DFT results

Calculations on Mn3PSe8 (R-3m) with r2SCAN+rVV10 yield a computed energy gap of 0.09 eV. With HSE06+D3, we obtain for VSb₂Se₇ (P-1, triclinic) a computed energy gap of 0.78 eV. With DFT-HSE06, we obtain for AgSe5 (Cc) a computed energy gap of 0.00 eV. Calculations on ZrCuB (Cmcm, orthorhombic) with DFT-r2SCAN yield a computed energy gap of 0.00 eV. With DFT-HSE06, we obtain for a random solid solution of (YₓLa₁₋ₓ)₂O₃ (x = 0.625) (Ia-3, cubic) a computed energy gap of 5.23 eV. Calculations on CsZnPuCl₆ (P312, trigonal) with r2SCAN+U yield a computed energy gap of 2.00 eV. Calculations on ZrTiV₃Ni (R3m, rhombohedral) with HSE03 yield a computed energy gap of 0.00 eV. Calculations on Na₃PaS₄ (P2/c, monoclinic) with DFT-HSE06 yield a computed energy gap of 3.00 eV. With DFT-PBEsol, we obtain for SrLaAg2Bi2 (P-3m1) a computed energy gap of 0.00 eV. With DFT-HSE06, we obtain for the (100) surface of LaSc₂Ga₂ (I4/mmm, tetragonal) (4.4 Å slab) a computed energy gap of 0.00 eV. Calculations on SnMoS₂Se₂ (P-6m2, hexagonal) (lattice parameters set to TiMoS₂Se₂ values) with r2SCAN+rVV10 yield a computed energy gap of 0.32 eV. With DFT (LDA), we obtain for MgLu3O (Pmmm) a computed energy gap of 0.00 eV. Calculations on BiGa₂Te₄ (I4/m, tetragonal) with DFT-HSE06 yield a computed energy gap of 0.73 eV. With DFT-r2SCAN, we obtain for Al2Te3 (Cc) (at 2 GPa) a computed energy gap of 1.71 eV. Measurements on Al2Te3 (phase not stated) at ambient pressure find a band gap of 2.4 eV. Calculations on RaTi(PO₄)₂ (C2/m, monoclinic) with DFT-HSE06 yield a computed energy gap of 4.44 eV. Calculations on Mn₂C (Pnnm, orthorhombic) (FM configuration) with DFT-HSE06 yield a computed energy gap of 0.00 eV.